DFT results

Within Boltzmann equation in r2SCAN, with Ba's mass set to 87.6, BaZn2BeO4 [I-42m] (temperature: 300, grain: 20, mass of: Ba, mass: 87.6) is found to have a wave-like tunneling fraction of the lattice thermal conductivity at room temperature from the Boltzmann transport equation in r2SCAN with the mass of one element altered of 7.69 %, a four-phonon scattering fraction for heat-carrying modes at room temperature from the Boltzmann transport equation with r2SCAN and an altered atomic mass for one element of 6.0 %, a mean free path Λ_50 at which the normalized cumulative κ_lat reaches 0.5 (r²SCAN BTE, one element's mass modified, T = 300 K) of 22.1 nm, a κ_L along a at room temperature (BTE, r2SCAN, one element's mass modified) of 5.52 W m⁻¹ K⁻¹, a κ_l,b (300 K, BTE, r2SCAN, mass substitution on one element) of 5.52 W m⁻¹ K⁻¹ and a κ_L along c at room temperature (r2SCAN BTE, mass of one atomic species changed) of 4.11 W m⁻¹ K⁻¹.